With rev-vdW-DF2, we obtain for orthorhombic BeH2 [Cmce] a unit-cell volume (12 atoms) of 76.56 Å³ and a volume per atom of 6.380 Å³.
Calculations on tetragonal Y3In2Al [P4/mmm] with r²SCAN yield a unit-cell volume of 152.3 Å³ and a number of formula units Z of 1.
With mBEEF, we obtain for trigonal Ti6CO2 [P-31m] a unit-cell volume (Z = 1) of 111.2 Å³ and a volume per atom of 12.35 Å³.
Calculations on Nb5Mo4 [P-3m1] with PET-OMat-S (machine-learned potential) yield a unit-cell volume (Z = 1) of 153.6 Å³.
Calculations on trigonal TiNb2 [P-3m1] with r²SCAN yield a unit-cell volume (Z = 4) of 213.4 Å³.
With GFN1-xTB (tight binding), we obtain for monoclinic GaAl3P3Sb [Cm] a unit-cell volume (16 atoms) of 358.7 Å³.
Calculations on FeGa2O4 [I41/amd] with r2SCAN+rVV10 yield a unit-cell volume (28 atoms) of 291.8 Å³.
Calculations on monoclinic BaBeSiO4 [Cm] with PBE0 yield a unit-cell volume (Z = 2) of 191.0 Å³.
Calculations on orthorhombic LaCo2As2 [Fmmm] with HSE06 (remark: doubtful) yield a unit-cell volume (Z = 4) of 373.8 Å³.
Calculations on monoclinic CsBi2F7 [C2/c] with PBE yield a unit-cell volume (40 atoms) of 800.8 Å³.
Calculations on monoclinic AgAu3Sn [Cm] with MACE-MPA-0 (machine-learned potential) yield a unit-cell volume (10 atoms) of 192.6 Å³ and a volume per atom of 19.26 Å³.
With PBE, we obtain for GaAl7As8 [P-4m2] a unit-cell volume of 378.2 Å³ and a number of formula units Z of 1.
With r²SCAN, we obtain for cubic Ni [Fm-3m] a unit-cell volume (4 atoms) of 42.15 Å³ and a volume per atom of 10.54 Å³.
With HSE12s, we obtain for TaNbV4 [F-43m] a unit-cell volume of 353.2 Å³ and a number of formula units Z of 4.
Calculations on purple plague (AuAl2) [Fm-3m] with PBE yield a unit-cell volume of 222.2 Å³ and a number of atoms in the cell of 12.
Calculations on monoclinic C21H12OSe2 [P2/c] with BEEF-vdW (remark: doubtful: the cells may differ in a second way, such as a distortion that only some of them made, so their differences needn't come from the stated change) yield a unit-cell volume (Z = 2) of 876.1 Å³.
With r2SCAN+SOC, we obtain for monoclinic GaAl2BP4 [Pm] a unit-cell volume (Z = 1) of 144.4 Å³ and a volume per atom of 18.05 Å³.
With rev-vdW-DF2, we obtain for rhombohedral Ba2Mg3Ag [R-3m] a unit-cell volume (hexagonal axes, Z = 3) of 572.1 Å³ and a volume per atom of 31.78 Å³.
Calculations on rhombohedral Ge3Pb3C2 [R3m] with HSE06 yield a unit-cell volume (hexagonal axes) of 516.7 Å³, a number of atoms in the cell of 24 and a volume per atom of 21.53 Å³.
Calculations on ThHf2O6 [C2/c] with HSE06 yield a unit-cell volume of 493.2 Å³, a number of atoms in the cell of 36 and a volume per atom of 13.70 Å³.
With r²SCAN, we obtain for cubic Fe21Al2B6 [Fm-3m] a unit-cell volume (116 atoms) of 1217 Å³.
With MEAM (force field), we obtain for bcc Cu a unit-cell volume of 23.17 Å³ and a number of atoms in the cell of 2.
Calculations on SiP [R3m] with SevenNet-l3i5+D3(BJ) (machine-learned potential) yield a unit-cell volume (hexagonal axes, Z = 6) of 235.1 Å³.
With r2SCAN+rVV10, we obtain for monoclinic Pb3WO6 [C2/m] a unit-cell volume of 301.3 Å³ and a number of atoms in the cell of 20.
Calculations on orthorhombic Y2S2Se [Immm] with SOGGA11 yield a unit-cell volume (Z = 2) of 281.8 Å³.
Calculations on orthorhombic ZnV3O8 [Ima2] with r2SCAN+U yield a unit-cell volume of 1185 Å³, a number of formula units Z of 8 and a volume per atom of 12.34 Å³.
Calculations on orthorhombic TaWNb2P4 [Amm2] with r²SCAN yield a unit-cell volume (Z = 2) of 248.1 Å³.
Calculations on orthorhombic Ta4N3 [Fmmm] with r²SCAN yield a unit-cell volume (28 atoms) of 330.8 Å³ and a volume per atom of 11.81 Å³.
Calculations on cubic ZnCdRh4O8 [F-43m] with MACE-MPA-0 (machine-learned potential) yield a unit-cell volume (56 atoms) of 678.4 Å³ and a volume per atom of 12.11 Å³.
Calculations on KNbO3 [R-3] with TM yield a unit-cell volume (hexagonal axes) of 452.7 Å³ and a number of atoms in the cell of 30.
With vdW-DF2, we obtain for trigonal MoF6 [P-31m] a unit-cell volume (Z = 1) of 102.0 Å³.
Calculations on orthorhombic Ag5Zn2Al [Pbam] with r²SCAN yield a unit-cell volume of 257.9 Å³ and a number of atoms in the cell of 16.